DFT results

## baddeleyite titanium(IV) oxide, Nb substituting for Ti
HSE results
remark: further charges may be stable
donor level (+/0) above Ev: 3.49 eV
donor ionization energy (+/0): 0.35 eV
experimental value: TiO2 (phase not stated): defect level below the conduction band 0.05 eV (for Nb, donor, approximate ionization energy)

## Pd3P2S8 (P-3m1), Br on S's site, site 2d at 1/3 2/3 0.6
r2SCAN+rVV10 with HSE06 band edges results
remark: further charges may be stable
transition level (+/-) above Ev: 1.88 eV
transition level (+/-) below Ec: 0.72 eV

## anti-Ruddlesden-Popper Ca4Sb2O, Li substituting for Ca, site 4c at 0 0.5 0
HSE results
acceptor ionization energy (0/-): 0.01 eV
acceptor level (0/-) below Ec: 1.53 eV

## SrTiN2 (P4/nmm), Al substituting for Ti
HSE results
remark: further charges may be stable
acceptor ionization energy (0/-): 0.51 eV
acceptor level (0/-) below Ec: 1.45 eV

## ordered ZnTe0.125Se0.875 (F-43m), Te monovacancy
r2SCAN with HSE06 band edges results
remark: further charges may be stable
transition level (2+/0) above Ev: 1.13 eV
transition level (2+/0) below Ec: 0.99 eV

## PtP2O6 (Pmna), C substituting for O, site 4g at 0.25 0.35 0.25
r2SCAN with HSE06 band edges results
remark: further charges may be stable
acceptor ionization energy (0/-): 1.99 eV
acceptor level (0/-) below Ec: 2.40 eV
double acceptor level (-/2-) above Ev: 3.59 eV
double acceptor level (-/2-) below Ec: 0.80 eV

## InAl3N4 (Cm), Mg on In's site
HSE results
remark: further charges may be stable
acceptor ionization energy (0/-): 0.54 eV
acceptor level (0/-) below Ec: 2.97 eV

## BeSiAsP (I212121), Al on Si's site
HSE results
acceptor ionization energy (0/-): 0.07 eV
acceptor level (0/-) below Ec: 1.46 eV

## cubic Y2O3 (Ia-3), Al on Y's site next to F on O's site
r²SCAN results
double donor level (2+/+) above Ev: -0.01 eV
donor level (+/0) above Ev: 4.20 eV
acceptor ionization energy (0/-): 4.41 eV

## SrAgAsO4 (Cmcm), Sr-on-Ag antisite defect
DD-RSH-CAM results
donor level (+/0) above Ev: 5.01 eV
donor ionization energy (+/0): 0.06 eV

## ScSiSe3 (R-3), H interstitial defect
HSE results
transition level (+/-) above Ev: 1.36 eV
transition level (+/-) below Ec: 0.67 eV

## In2MoO4(TeO3)2 (P21/c), O monovacancy, site 4e at 0.39 0.58 1.0
DD-RSH-CAM results
remark: further charges may be stable
double donor level (2+/+) above Ev: 2.53 eV
double donor level (2+/+) below Ec: 2.26 eV